Simulation summary

r²SCAN predicts that Cs2GeSe4 (C2/m) has a mass density of 4.16 g/cc, an E$_{hull}$ (compound itself excluded from the hull) of -19 meV per atom and an E$_{coh}$ of 3.13 eV/atom. When Cs2GeSe4 (monoclinic) is measured, the density is 4.34 g/cm³ (single crystal, calculated from X-ray cell).

r²SCAN predicts that Ca$_{6}$NiCdSn (Immm) has a mass density of 3.22 g/cc, an E$_{hull}$ (compound itself excluded from the hull) of 62 meV per atom, an E$_{coh}$ of 2.69 eV/atom and a DOS at E$_{F}$ of 0.52 per eV per atom.

r2SCAN+rVV10 gives ThSnCl8 (C2) a mass density of 4.01 g/cc and an E$_{coh}$ of 3.85 eV/atom.

GGA-PBE gives c-Zr3N4 (I-43d) a mass density of 7.02 g/cc, an E$_{hull}$ (compound itself excluded from the hull) of 51 meV per atom and an E$_{coh}$ of 7.16 eV/atom. Measurements on it find a density of 7.15 g/cm³ (cubic (c-Zr3N4)).

r²SCAN gives Li2BeSiO4 (Pmn21) a mass density of 2.74 g/cc and an E$_{coh}$ of 5.67 eV/atom. As measured, Li2BeSiO4 (liberite, Pc) has a density of 2.688 g/cm³.

r2SCAN+rVV10 predicts that CuF$_{4}$ (Fdd2) has a mass density of 4.28 g/cc and an E$_{coh}$ of 2.74 eV/atom.

r2SCAN+rVV10 predicts that Sc2CS (R-3m) has a mass density of 3.67 g/cc, an E$_{hull}$ (compound itself excluded from the hull) of -64 meV per atom and an E$_{coh}$ of 6.38 eV/atom.

r²SCAN predicts that ZrTaB$_{8}$ (Amm2) has a mass density of 6.98 g/cc, an E$_{coh}$ of 6.72 eV/atom and a DOS at E$_{F}$ of 0.22 per eV per atom.